Simulation summary

formula & space group & theory & result \\
\hline
YFe4Sb12 & Im-3 & r²SCAN & states at the Fermi level per eV per atom of its element (Y 4d) 0.36; states at the Fermi level per eV per atom of its element (Fe 3d) 0.43; states at the Fermi level per eV per atom of its element (Sb 5s) 0.016; states at the Fermi level per eV per atom of its element (Sb 5p) 0.10 \\
ScHf$_{3}$Co$_{4}$ & #47 & r²SCAN & states at the Fermi level per eV per atom of its element (Sc 3d) 0.32; states at the Fermi level per eV per atom of its element (Hf 5d) 0.45; states at the Fermi level per eV per atom of its element (Co 3d) 0.16 \\
AgAuIn & I4mm & r²SCAN & states at the Fermi level per eV per atom of its element (Ag 4d) 0.050; states at the Fermi level per eV per atom of its element (Au 5d) 0.070; states at the Fermi level per eV per atom of its element (In 5s) 0.14; states at the Fermi level per eV per atom of its element (In 5p) 0.36 \\
SrLa$_{2}$Co & #160 & r²SCAN & states at the Fermi level per eV per atom of its element (Sr 4d) 0.76; states at the Fermi level per eV per atom of its element (La 5d) 0.67; states at the Fermi level per eV per atom of its element (La 4f) 0.056; states at the Fermi level per eV per atom of its element (Co 3d) 0.16 \\
SmRhIn & P-62m & r²SCAN & states at the Fermi level per eV per atom of its element (Sm 5d) 0.68; states at the Fermi level per eV per atom of its element (Rh 4d) 0.48; states at the Fermi level per eV per atom of its element (In 5s) 0.039; states at the Fermi level per eV per atom of its element (In 5p) 0.61 \\
Cu3Ge & I4/mmm & r²SCAN & states at the Fermi level per eV per atom of its element (Cu 3d) 0.097; states at the Fermi level per eV per atom of its element (Ge 4s) 0.076; states at the Fermi level per eV per atom of its element (Ge 4p) 0.46 \\
Sr5RhAu2 & C2/c & r²SCAN & states at the Fermi level per eV per atom of its element (Sr 4d) 0.53; states at the Fermi level per eV per atom of its element (Rh 4d) 0.18; states at the Fermi level per eV per atom of its element (Au 5d) 0.029 \\
VMo2 & Cmcm & r²SCAN & states at the Fermi level per eV per atom of its element (V 3d) 0.57; states at the Fermi level per eV per atom of its element (Mo 4d) 0.34 \\
V$_{14}$MoIr & #123 & r²SCAN & states at the Fermi level per eV per atom of its element (V 3d) 1.20; states at the Fermi level per eV per atom of its element (Mo 4d) 0.48; states at the Fermi level per eV per atom of its element (Ir 5d) 0.24 \\
TaNbRh$_{2}$ & #123 & r²SCAN & states at the Fermi level per eV per atom of its element (Ta 5d) 0.85; states at the Fermi level per eV per atom of its element (Nb 4d) 1.00; states at the Fermi level per eV per atom of its element (Rh 4d) 0.40 \\
CoNi$_{2}$AuAl$_{4}$ & #166 & r²SCAN & states at the Fermi level per eV per atom of its element (Co 3d) 0.48; states at the Fermi level per eV per atom of its element (Ni 3d) 0.29; states at the Fermi level per eV per atom of its element (Au 5d) 0.062; states at the Fermi level per eV per atom of its element (Al 3p) 0.15 \\
Ba$_{2}$CdAl$_{7}$ & #115 & r²SCAN & states at the Fermi level per eV per atom of its element (Ba 5d) 0.27; states at the Fermi level per eV per atom of its element (Cd 4d) 0.012; states at the Fermi level per eV per atom of its element (Al 3p) 0.21 \\
Sr$_{2}$Pd$_{2}$Si & #15 & r²SCAN & states at the Fermi level per eV per atom of its element (Sr 4d) 0.45; states at the Fermi level per eV per atom of its element (Pd 4d) 0.24; states at the Fermi level per eV per atom of its element (Si 3p) 0.82 \\
Zr6AlP2 & P-62m & r²SCAN & states at the Fermi level per eV per atom of its element (Zr 4d) 0.36; states at the Fermi level per eV per atom of its element (Al 3p) 0.077; states at the Fermi level per eV per atom of its element (P 3p) 0.036 \\
SnSe$_{3}$ & #11 & r²SCAN+rVV10 & states at the Fermi level per eV per atom of its element (Sn 5s) 0.050; states at the Fermi level per eV per atom of its element (Sn 5p) 0.049; states at the Fermi level per eV per atom of its element (Se 4p) 0.14 \\
CdP$_{3}$ & #59 & r²SCAN & states at the Fermi level per eV per atom of its element (Cd 4d) 0.002; states at the Fermi level per eV per atom of its element (P 3p) 0.085 \\
Mg$_{5}$Pd$_{6}$As & #65 & r²SCAN & states at the Fermi level per eV per atom of its element (Pd 4d) 0.23; states at the Fermi level per eV per atom of its element (As 4s) 0.11; states at the Fermi level per eV per atom of its element (As 4p) 0.55 \\
Nb$_{5}$P$_{3}$ & #62 & r²SCAN & states at the Fermi level per eV per atom of its element (Nb 4d) 0.72; states at the Fermi level per eV per atom of its element (P 3p) 0.091 \\
La$_{8}$Zn$_{2}$Sn & #12 & r²SCAN & states at the Fermi level per eV per atom of its element (La 5d) 0.97; states at the Fermi level per eV per atom of its element (La 4f) 0.11; states at the Fermi level per eV per atom of its element (Zn 3d) 0.016; states at the Fermi level per eV per atom of its element (Sn 5s) 0.028; states at the Fermi level per eV per atom of its element (Sn 5p) 0.29 \\
Rb$_{3}$CaCe$_{3}$Se$_{8}$ & #166 & r²SCAN+rVV10 & states at the Fermi level per eV per atom of its element (Ca 3d) 0.005; states at the Fermi level per eV per atom of its element (Ce 5d) 0.005; states at the Fermi level per eV per atom of its element (Ce 4f) 4.87; states at the Fermi level per eV per atom of its element (Se 4p) 0.004 \\
FeNi$_{3}$B$_{2}$ & #42 & r²SCAN & states at the Fermi level per eV per atom of its element (Fe 3d) 1.15; states at the Fermi level per eV per atom of its element (Ni 3d) 0.62; states at the Fermi level per eV per atom of its element (B 2p) 0.18 \\
La$_{2}$Pd$_{2}$GeAs & #187 & r²SCAN & states at the Fermi level per eV per atom of its element (As 4p) 0.28 \\
Ti$_{5}$FeSb$_{3}$ & #193 & r²SCAN & states at the Fermi level per eV per atom of its element (Ti 3d) 1.00; states at the Fermi level per eV per atom of its element (Fe 3d) 0.43; states at the Fermi level per eV per atom of its element (Sb 5s) 0.010; states at the Fermi level per eV per atom of its element (Sb 5p) 0.086 \\
YRuSn & Pnma & r²SCAN & states at the Fermi level per eV per atom of its element (Y 4d) 0.49; states at the Fermi level per eV per atom of its element (Ru 4d) 0.79; states at the Fermi level per eV per atom of its element (Sn 5s) 0.033; states at the Fermi level per eV per atom of its element (Sn 5p) 0.40 \\
Ag$_{4}$SbSe$_{4}$ & #12 & r²SCAN+rVV10 & states at the Fermi level per eV per atom of its element (Ag 4d) 0.11; states at the Fermi level per eV per atom of its element (Sb 5s) 0.20; states at the Fermi level per eV per atom of its element (Sb 5p) 0.081; states at the Fermi level per eV per atom of its element (Se 4p) 0.47 \\
Mg$_{5}$Ga$_{5}$Sn & #187 & r²SCAN & states at the Fermi level per eV per atom of its element (Ga 4s) 0.080; states at the Fermi level per eV per atom of its element (Ga 4p) 0.26; states at the Fermi level per eV per atom of its element (Sn 5s) 0.019; states at the Fermi level per eV per atom of its element (Sn 5p) 0.57 \\
Ba2AgGe3 & Fmmm & r²SCAN & states at the Fermi level per eV per atom of its element (Ba 5d) 0.22; states at the Fermi level per eV per atom of its element (Ag 4d) 0.014; states at the Fermi level per eV per atom of its element (Ge 4s) 0.011; states at the Fermi level per eV per atom of its element (Ge 4p) 0.14 \\
Ni$_{3}$Sn$_{2}$ & #166 & r²SCAN & states at the Fermi level per eV per atom of its element (Ni 3d) 0.66; states at the Fermi level per eV per atom of its element (Sn 5s) 0.053; states at the Fermi level per eV per atom of its element (Sn 5p) 0.32 \\
Ag$_{3}$RhF$_{8}$ & #21 & r²SCAN & states at the Fermi level per eV per atom of its element (Ag 4d) 0.23; states at the Fermi level per eV per atom of its element (Rh 4d) 1.27; states at the Fermi level per eV per atom of its element (F 2p) 0.12 \\
Pt9Ag3B5 & P-62m & r²SCAN & states at the Fermi level per eV per atom of its element (Pt 5d) 0.21; states at the Fermi level per eV per atom of its element (Ag 4d) 0.055; states at the Fermi level per eV per atom of its element (B 2p) 0.18 \\
V$_{3}$Fe$_{2}$Ga$_{2}$ & #166 & r²SCAN & states at the Fermi level per eV per atom of its element (V 3d) 0.60; states at the Fermi level per eV per atom of its element (Fe 3d) 0.69; states at the Fermi level per eV per atom of its element (Ga 4s) 0.013; states at the Fermi level per eV per atom of its element (Ga 4p) 0.17 \\
MnPd$_{4}$In$_{3}$ & #123 & r²SCAN & states at the Fermi level per eV per atom of its element (Mn 3d) 0.29; states at the Fermi level per eV per atom of its element (Pd 4d) 0.23; states at the Fermi level per eV per atom of its element (In 5s) 0.079; states at the Fermi level per eV per atom of its element (In 5p) 0.39 \\